crystal & symmetry & theory & remark & result \\
\hline
Zr4AgSi4 & C2/m & r²SCAN & - & volume of the conventional unit cell (18 atoms) 317.7 Å³ \\
NpPa$_{2}$Rb$_{2}$Se$_{6}$ & C2/m & r2SCAN+rVV10 & - & volume of the conventional unit cell (22 atoms) 752.8 Å³ \\
ZnSiN$_{2}$ (zinc silicon nitride) & P3m1 & PET-OMAD-S (machine-learned potential) & - & volume of the conventional unit cell (Z = 1) 41.85 Å³ \\
Sr6TeS4Se & C2/m & HSE06 & - & volume of the conventional unit cell (24 atoms) 713.0 Å³ \\
Cd$_{2}$SSe$_{3}$Zn$_{2}$ & Amm2 & r2SCAN-L & - & volume of the conventional unit cell 400.6 Å³; number of atoms in the cell 16 \\
NbO2 & R3m & PBE+D3(BJ) & - & volume of the conventional unit cell (hexagonal axes) 110.4 Å³; number of atoms in the cell 9 \\
PdS2 & C2/c & r2SCAN+rVV10 & - & volume of the conventional unit cell 214.8 Å³; number of formula units Z 4 \\
CaMg2Ag4Zn & R-3m & r²SCAN & - & volume of the conventional unit cell (hexagonal axes, 24 atoms) 476.4 Å³ \\
C$_{6}$CaMgN$_{6}$O$_{6}$Sr & R3 & vdW-DF2 & - & volume of the conventional unit cell (hexagonal axes, 63 atoms) 685.5 Å³ \\
GeSi & P-6m2 & LDA & - & volume of the conventional unit cell 83.65 Å³; number of formula units Z 2; volume per atom 20.91 Å³ \\
LaScO3 & P3m1 & WC & - & volume of the conventional unit cell (5 atoms) 67.86 Å³ \\
ordered Ba$_{0.5}$Ca$_{0.5}$ZrO$_3$ & Imm2 & rigid-ion Morse (force field) & - & volume of the conventional unit cell (20 atoms) 280.7 Å³ \\
PbHgO2 & R-3m & r2SCAN+rVV10 & - & volume of the conventional unit cell (hexagonal axes, 12 atoms) 243.4 Å³; volume per atom 20.28 Å³ \\
GaIn$_{2}$N$_{3}$ & I4/mmm & PET-OMat-S (machine-learned potential) & - & volume of the conventional unit cell 145.3 Å³; number of formula units Z 2 \\
SrCuF4 & Cmcm & PET-OMat-S (machine-learned potential) & - & volume of the conventional unit cell (Z = 4) 346.8 Å³; volume per atom 14.45 Å³ \\
CsI$_{6}$InSr & P312 & optB88-vdW & doubtful: it relaxed to a cell whose proportions differ from the given one's by over 8% & volume of the conventional unit cell 456.6 Å³; number of formula units Z 1 \\
Be$_{2}$Mg$_{5}$S$_{4}$Se$_{3}$ & R3m & PBEsol & - & volume of the conventional unit cell (hexagonal axes) 900.5 Å³; number of formula units Z 3 \\
AlAsIn$_{2}$P$_{2}$ & P3m1 & GFN1-xTB (tight binding) & - & volume of the conventional unit cell 147.2 Å³; number of atoms in the cell 6; volume per atom 24.53 Å³ \\
CdK$_{2}$O$_{2}$ & I4/mmm & LDA & - & volume of the conventional unit cell 194.3 Å³; number of formula units Z 2 \\
YZnAl & Imm2 & PBEsol & - & volume of the conventional unit cell 238.7 Å³; number of formula units Z 4 \\
Se$_{4}$Ta & P4/mcc & r²SCAN & - & volume of the conventional unit cell 229.1 Å³; number of atoms in the cell 10 \\
cubic diamond (carbon) & - & AIREBO (force field) & - & volume of the conventional unit cell (8 atoms) 44.99 Å³; volume per atom 5.624 Å³ \\
LiPbSi & P6$_{3}$/mmc & MACE-MPA-0 (machine-learned potential) & - & volume of the conventional unit cell 130.2 Å³; number of formula units Z 2 \\
Pt$_{2}$SiY & P6$_{3}$/mmc & rMS-RPBEl & - & volume of the conventional unit cell (Z = 2) 144.6 Å³; volume per atom 18.08 Å³ \\